CuSe (copper monoselenide) [Pmmn, orthorhombic], constrained to the CuTe lattice | OFR2 (remark: doubtful) | mean Fermi velocity ⟨vF⟩: 3.955 10⁵ m/s
TaMo [Fd-3m, cubic], constrained to the WMo lattice | rev-vdW-DF2 (remark: doubtful) | mean Fermi velocity ⟨vF⟩: 7.390 10⁵ m/s
CsCl-type TiIr | HISS (remark: doubtful) | mean Fermi velocity ⟨vF⟩: 3.176 10⁵ m/s
hcp tantalum metal | rMS-RPBEl (remark: doubtful) | mean Fermi velocity ⟨vF⟩: 4.651 10⁵ m/s